| formula | space group | system | functional | remark | average volume per atom [Å³ per atom] |
|---|---|---|---|---|---|
| half-Heusler SnRhTa | - | - | DFT-PBEsol | - | 19.1 |
| Pu2Cs3Br5Cl2 | I4/mmm | - | r²SCAN+rVV10 | - | 40.4 |
| AlCu2Br6 | Ibam | - | r²SCAN+rVV10 | - | 28.8 |
| SnSr2Ge2 | P2/m | - | DFT-PBEsol | - | 27.3 |
| SrZnGe2O6 | R-3 | - | MACE-MPA-0 (machine-learned potential) | - | 13.7 |
| CdAuAgO2 | C2/c | - | DFT-PBEsol | - | 17.4 |
| SnSiGe2 | Pmm2 | - | DFT-HSE06 | - | 24.9 |
| AuSbO2 | R-3m | -1% biaxial strain in the (0001) plane | DFT-r2SCAN | - | 17.0 |
| CuMgP4O12 | C2/c | - | r²SCAN+U | - | 11.7 |
| BeCaGe | P-6m2 | - | DFT-r2SCAN | - | 19.5 |
| ZnMgS2 | P-4m2 | - | PET-OMAD-S+D3(BJ) (machine-learned potential) | - | 20.2 |
| C16H10ZnN4O2 | P-1 | ε_[100] = -2.4%, uniaxial | r²SCAN+D3(BJ) | doubtful: the cell isn't fully relaxed | 9.7 |